Simulation summary

formula & space group & functional & remark & net magnetic moment μ [Bohr magnetons per atom] \\
\hline
TaVO$_{5}$ & Pnma, no. 62 & r²SCAN & - & 0.0 \\
LaY$_{2}$BiTa$_{2}$O$_{12}$ & P2/c, no. 13 & r²SCAN & - & 0.0 \\
rhombohedral dysprosium oxyfluoride & - & r²SCAN & 4f moments left out & 0.0 \\
α-sodium vanadyl phosphate & - & r²SCAN+U & - & 0.0 \\
CaAsS3 & P21/c & r²SCAN+rVV10 & - & 0.0 \\
TlMnPuS$_{3}$ & P2$_{1}$/m, no. 11 & r²SCAN+rVV10 & - & 0.0 \\
β-Ti3Au & Pm-3n & rVV10 & - & 0.0 \\
CoGe$_{2}$ (cobalt digermanide) & I4/mcm, no. 140 & r²SCAN & - & 0.0 \\